compound  space group  case  functional  K0 [GPa]  measured
YPt2B  P6222  -  DFT-r2SCAN  171  -
orthorhombic intermetallic DyAuGa  Pnma  -  DFT-PBE  93  -
pyrite-type OsS2  Pa-3  -  PET-OMAD-S (machine-learned potential)  197  -
trigonal intermetallic Co2RhAl3  P-3m1  -  DFT-PBEsol  199  -
rhombohedral B2 P1 Sb1  R3m  +3% (0001) biaxial strain  DFT-PBEsol  103  -
IrAlSi  F-43m  -  DFT-PBEsol  178  -
orthorhombic Br1 Lu1 O1  Pmmn  -  r2SCAN+rVV10  35  -
orthorhombic intermetallic NbAuAl  Cmcm  -  DFT-r2SCAN  177  -
tetragonal ytterbium aluminum silicide Yb2AlSi2  P4/mbm  -  DFT-r2SCAN  76  -
beta-GaN  -  -  PET-OMAD-S (machine-learned potential)  180  GaN (wurtzite, P63mc): bulk modulus = 204 GPa
orthorhombic intermetallic TiMo3  Cmmm  -  EAM (force field)  209  -
cubic intermetallic Ni7Pd  Fm-3m  -  DFT-r2SCAN  198  -